Task: estimate the phonons alone in r²SCAN, at 300 K result for Al<sub>3</sub>CuSe (#164) (spin-orbit: if heavy).
Answer: phonon-limited electrical resistivity at 300 K (r2SCAN, including any spin-orbit correction) 28.00 μΩ cm and electronic mean free path ℓ at T = 300 K from r²SCAN, with any spin–orbit coupling correction included 8.9 nm